Simulation summary

formula  symmetry  system  method  remark  result
amorphous Ge40Te60  -  -  r2SCAN+rVV10  a learned potential made the glass; this method failed its lab check; its conductivities tend to be low  κAF(300 K) 0.156 W/m-K; thermal diffusivity D at T = 300 K 0.124 mm²/s
Sr6SbS4  Cmcm, No. 63  -  r2SCAN+rVV10  -  Sr 4d projected DOS at the Fermi level (states/eV per Sr atom) 0.040; Sb 5s projected DOS at the Fermi level (states/eV per Sb atom) 0.001; Sb 5p projected DOS at the Fermi level (states/eV per Sb atom) 0.025; S 3p projected DOS at the Fermi level (states/eV per S atom) 0.002
β-Al0.5Ga1.5O3/β-AlIn0.5Ga0.5O3 on β-Al0.5Ga1.5O3(001)  -  -  a dielectric-dependent hybrid + SOC  this method failed a lab check: barrier for holes  valence-band offset (β-Al0.5Ga1.5O3 minus β-AlIn0.5Ga0.5O3) -0.125 eV
Ta6VFe  I4/mmm, No. 139  -  r2SCAN meta-GGA  -  C11 266 GPa; C12 134 GPa; C13 152 GPa; C33 272 GPa; C44 73.2 GPa; C66 61.9 GPa
lutetium thiophosphate (LuPS4)  P21/c, No. 14  -  r2SCAN+rVV10  -  E above hull 0.0 meV per atom; cohesive energy (E_coh) 4.58 eV per atom; crystal density 4.04 g/cm3
defect stannite ZnGa2Se4  I-42m  neutral Ga vacancy, 35-atom cell, from the pure elements  r2SCAN meta-GGA  -  E_f 4.55 eV
La3Os  Pnma, No. 62  -  r2SCAN meta-GGA  -  calculated Eg^SOC 0.00 eV
Be3Zn3TeSe5  Cm, No. 8  -  DD-RSH-CAM  -  calculated energy band gap 3.30 eV